Simulation summary

| compound | space group | functional | unit cell volume (Z = 2) [Å³] |
|---|---|---|---|
| Sn5HgSe6 | C2/m | PET-OMat-S (machine-learned potential) | 656.2 |